* PtCu3Ag2 (P-3m1), on the lattice of NiCu3Ag2: r²SCAN lowest optical phonon at the zone centre (negative if imaginary) 47.01 cm⁻¹
* CaIr3Ge2 (P6/mmm): r²SCAN field gradient Vzz (Ca) 0.42 ×10²¹ V/m², field gradient's asymmetry (Ca) 0.00, quadrupole coupling size (Ca) 0.415 MHz, highest NQR line (Ca) 0.089 MHz, field gradient Vzz (Ge) -8.44 ×10²¹ V/m², field gradient's asymmetry (Ge) 0.00